Calculated properties

We ran DFT-r2SCAN on Au₃In₂Ge (space group Cmc2₁) and found that its real part of the relative permittivity at 633 nm is -27 and its imaginary part of the dielectric constant at a wavelength of 633 nm is 20.

We ran DFT-HSE06 on La5Ag (space group P4/mmm) (+3% biaxial strain in the (110) plane) and found that its DOS within ~0.2 eV of E_F is 1.407 states/eV per atom, its strain energy is 7.274 meV/atom and its average in-plane normal stress (+ tensile, − compressive) is 1.045 GPa.

We ran DFT-r2SCAN on Ba₄VN₄ (space group P-1) and found that its bulk modulus B is 38 GPa.

When CaCrF₅ (space group C2/c) is calculated with r2SCAN+U, the enthalpy of formation is -3.56 eV per atom.

When PdSe2O5 (space group C2/c) is calculated with r2SCAN + SOC (remark: The undoped crystal's own electrons and holes change the coefficient by 10 μV/K or more up to 10¹⁸ per cm³ at 900 K, and the second set's often at heavier doping and lower temperature too. Those values hang on the gap, and on giving electrons and holes the same relaxation time. r2SCAN usually makes a gap too narrow. HSE06 gives these bands a gap of 2.84 eV), the thermoelectric power of the undoped crystal at 600 K with density-of-states scattering is -416 μV/K and the thermoelectric power of the undoped crystal at 900 K with density-of-states scattering is -275 μV/K.

When SrCaMgSbAs (space group Cmc21) is calculated with r2SCAN+rVV10, the bulk modulus B is 42 GPa.

We ran r2SCAN+rVV10 on Sr₄GaBi₄ (space group P4₂/nmc) and found that its N(E_F) with SOC is 0.33 per eV per atom.

We ran r2SCAN+rVV10 on a B1 HoAs(100)/cubic ZnSe₂(100) stack and found that its shortest interfacial contact distance is 2.40 Å and its interface dipole potential is -0.769 eV.